DFT results

Calculations on rhombohedral Ti4CrN5 (space group R-3m) with PBE yield a unit-cell volume (hexagonal axes) of 282.8 Å³, a number of formula units Z of 3 and a volume per atom of 9.427 Å³.
Calculations on orthorhombic Rb3NbSe2Te2 (space group Fmm2) with PBEsol yield a unit cell volume of 1234 Å³ and a number of formula units Z of 4.